Simulation summary

## a-Hf₀.₁₈Ti₀.₀₇Te₀.₇₅O₂
r²SCAN+rVV10 results
remark: a learned potential made the glass
vibrational entropy S_vib at room temperature: 2.77 k_B per atom
zero-point energy: 63.8 meV per atom